| Compound | Space group | Method | Result |
|---|---|---|---|
| La7SnTa7MoO32 | P1, triclinic | r2SCANh | volume 13.7 Å³ per atom |
| Zr2AgIn | Pmmm | HSE06 | lowest optical phonon at the zone centre (negative if imaginary) 93.81 cm⁻¹ |